Calculations on Ba<sub>3</sub>N<sub>2</sub> [P-3m1, no. 164] with r2SCAN+rVV10 yield a formation energy per atom of -0.60 eV/atom. When Ba3N2 (phase not stated) is measured, the formation enthalpy is -86.9 kcal/mol (298 K).

With DFT (r2SCAN), we obtain for BaPd2InSi [P4/nmm] an unscreened plasma frequency of 4.25 eV, an RMS Fermi velocity of 4.80 ×10⁵ m/s, a resistivity–mean free path product (ρλ) of 14.3 ×10⁻¹⁶ Ω m², a smallest intraband plasma frequency of 3.38 eV, a plasma frequency along the direction where it is highest of 4.63 eV and a ρλ product along the best axis of 11.8 ×10⁻¹⁶ Ω m².

Calculations on BiCrF<sub>5</sub> [C2/c, no. 15] with r2SCAN+U yield a calculated energy band gap of 2.14 eV.

Calculations on WPt6Cu [P4/mmm] with DFT (r2SCAN) yield a W 5d PDOS per atom integrated over occupied states of 4.7, a DOS-weighted average of E − E<sub>F</sub> over occupied W 5d states of -4.10 eV, a Pt 5d PDOS per atom integrated over occupied states of 8.9, a DOS-weighted average of E − E<sub>F</sub> over occupied Pt 5d states of -3.84 eV, a Cu 3d PDOS per atom integrated over occupied states of 9.8 and a DOS-weighted average of E − E<sub>F</sub> over occupied Cu 3d states of -2.05 eV.

Calculations on Na<sub>5</sub>AgS<sub>3</sub> [C2/c, no. 15] with r2SCAN + SOC yield a spin-orbit-induced spin splitting in the valence band of 0.00 meV, a VB spin-splitting coefficient α of 0.00 eV Å, a CB spin splitting of 0.00 meV and a conduction-band spin-splitting coefficient α of 0.00 eV Å.

With hybrid DFT (HSE06), we obtain for a (010) slab of Mg(VO)<sub>2</sub>(PO<sub>4</sub>)<sub>2</sub> [P2<sub>1</sub>/c, no. 14] (terminated by a half-occupied layer of O over V, from the bulk band edges) a surface electron affinity of 3.63 eV.

With DFT (r2SCAN), we obtain for Y<sub>2</sub>HfNi<sub>9</sub> [R-3m, no. 166] a formation energy per atom of -0.33 eV/atom.

With AM05, we obtain for Hf<sub>3</sub>B<sub>2</sub> [P4/mbm, no. 127] (remark: doubtful: it includes the strain energy of another functional's geometry) a formation energy per atom of -0.52 eV/atom.